C₁₇H₁₉NO₂ [#4] by r2SCAN+rVV10 → per-atom electron population of the occupied C(2p) states 2.8, centroid of the occupied C 2p PDOS (E_VBM = 0) -4.94 eV, per-atom electron population of the occupied H(1s) states 0.7, centroid of the occupied H 1s PDOS (E_VBM = 0) -5.66 eV, per-atom electron population of the occupied O(2p) states 4.4, centroid of the occupied O 2p PDOS (E_VBM = 0) -4.41 eV